DFT results

When an I dopant on a Se site (I_Se) in hexagonal gallium monoselenide (GaSe) (P-6m2, #187) (2g site at (0, 0, 0.35)) is calculated with r2SCAN+rVV10 with HSE06 band edges, the ZPL (h⁺ capture at q = 0) is 1.27 eV, the relaxation energy for hole capture in charge state 0 is 0.71 eV, the average phonon energy for hole capture in charge state 0 is 15 meV, the HR factor S, lower limit (h⁺ capture, charge state 0) is 47.5, the classical nonradiative hole-trapping barrier (defect charge 0 before capture) is 0.11 eV and the PL peak position for radiative hole capture by the 0 charge state is 0.56 eV.

When tetragonal ordered BaMg0.5Zn0.5 (P4/mmm, #123) is calculated with DFT-r2SCAN, the shortest Ba–Zn bond length is 3.54 Å and the shortest Ba–Mg bond length is 3.79 Å.

When monoclinic Mg3Ag6Ga2 (C2/m, #12) is calculated with DFT-r2SCAN, the interband imaginary permittivity ε″ at 3 eV is 7.9 and the interband imaginary permittivity ε″ at 5 eV is 2.7.

We ran DFT-r2SCAN on rhombohedral RaSeF6 (R-3m, #166) and found that its ΔH_f is -2.65 eV atom⁻¹.

We ran DFT-r2SCAN on hexagonal Sc5Bi3S(10-10) (P63/mcm, #193) (terminated by Bi over Sc) and found that its direction-averaged surface stress (tensile positive) is 1.6 N/m.

We ran OFR2 on a neutral Sc interstitial in Sc6GeSe2S3 (C2/m) (36-atom cell, from the pure elements) (remark: doubtful: it includes the strain energy of another functional's geometry) and found that its E_form is 4.20 eV.

We ran r2SCAN+U on triclinic Fe6OF11 (P1, #1) and found that its Curie–Weiss temperature is -261 K.

When orthorhombic MgRuIn (Amm2, #38) is calculated with vdW-DF-cx, the ΔH_f is -0.02 eV atom⁻¹.

When Pd2Pt9Au (P4/mmm) is calculated with DFT-r2SCAN, the ΔH_f is 0.00 eV atom⁻¹.

When Ni2Si (P4/nmm) is calculated with DFT (LDA), the calculated band gap is 0.00 eV. In experiments on Ni2Si (Pnma), the band gap is 0 eV (metallic, no gap).

We ran DFT-r2SCAN on ThCr2Si2-type SrCo2P2(101) (I4/mmm, #139) (terminated by a half layer of Sr over Co) and found that its out-of-plane displacement of outer strontium atoms (positive away from the slab centre) is -0.22 Å.

When monoclinic Ni3Zn (C2/m, #12) is calculated with DFT-r2SCAN, the R(450 nm) is 58 %, the R(550 nm) is 63 %, the R(633 nm) is 66 % and the R(650 nm) is 67 %.